compound	symmetry	system	theory	remark	result
La₃Sb₂Se	Immm	-	r2SCAN+rVV10	-	band centre from the Fermi level (filled shells, Sb 5p) -2.38 eV; electrons per atom (filled shells, Se 4p) 4.6; band centre from the Fermi level (filled shells, Se 4p) -4.11 eV
calcium magnesium telluride Ca₃MgTe₄	R-3m	temperature: 500	Boltzmann equation in r2SCAN	-	mean lattice thermal conductivity at 500 K by the Boltzmann equation in r2SCAN 1.89 W/(m K); lattice thermal conductivity in its worst direction at 500 K by the Boltzmann equation in r2SCAN 1.77 W/(m K); ratio of the best direction's lattice thermal conductivity to the worst's at 500 K by the Boltzmann equation in r2SCAN 1.21; mean width of the phonons, as a share of their frequency, at 500 K by the Boltzmann equation in r2SCAN 6.89 %; share of the lattice thermal conductivity that is tunnelling between modes at 500 K by the Boltzmann equation in r2SCAN 13.44 %
rubidium molybdenum chloride Rb₃Mo₂Cl₉	P6₃/mmc	-	r2SCAN+SOC	-	orbital moments (spins along c, Mo) -0.053 μB; orbital moments (spins along [120], Mo) -0.049 μB
Ni₀.₆₁Zr₀.₂₁Hf₀.₁₈ glass	-	-	r2SCAN	a learned potential made the glass	density 9.749 g/cm³; formation energy -0.358 eV/atom
nickel diantimonide (NiSb₂)	Pa-3	(001) surface plane, d_slab = 9.3 Å	HSE06	-	density of states within about 0.2 eV of the Fermi level 0.269 states/eV per atom
strontium yttrium silver fluoride Sr₂YAgF₈	I4/mmm	-	r2SCAN	-	mean electron effective mass 0.61 electron masses
lanthanum tungsten oxide La₂WO₆	Pmn2₁	Oᵢ	r2SCAN with HSE06 band edges	further charges may be stable	transition level above valence band (+1/0) 1.40 eV; transition level below conduction band (+1/0) 2.94 eV
Fe₂GeO₅	I4₁/amd	-	r2SCAN+U	-	net magnetic moment 0.0 μB per atom